Simulation summary

[self-consistent phonons (a learned potential corrected by r2SCAN+rVV10, on DFT's structure as the potential relaxed it when warm)] BaGe₂As₂ (space group P4₂mc): vibrational contribution to the free energy at 600 K by SCPH with an interatomic potential corrected to the r2SCAN level = -185.2 meV atom⁻¹, mean atomic volume at 600 K by SCPH with an r²SCAN-corrected machine-learned force field = 27.01 Å3/atom, lattice anharmonicity σ at 600 K calculated by SCPH with an r2SCAN+rVV10-corrected machine-learning force field = 0.28